First-principles data

| Crystal | Functional | Remark | ΔVT [V] | Added stack thickness Δt [Å] | Energy per cation with respect to the bulk crystalline oxide [eV] |
|---|---|---|---|---|---|
| amorphous SiO2/HfO2 with an oxide layer of 50% C and 50% Ga | DFT-r2SCAN | a learned potential made the glass | -0.178 | 2.95 | 0.204 |
| amorphous-SiO2/mostly crystalline HfO2 interface with an oxide layer of C and Dy in a 50:50 ratio | DFT-r2SCAN | a learned potential made the glass | -0.302 | 3.135 | -0.067 |